* amorphous Si0.5Ti0.5O1.22N0.52 on InGaP2: r2SCAN with hybrid band edges (remark: a learned potential made the glass; this method failed its lab check) electron barrier 1.148 eV, hole barrier 1.683 eV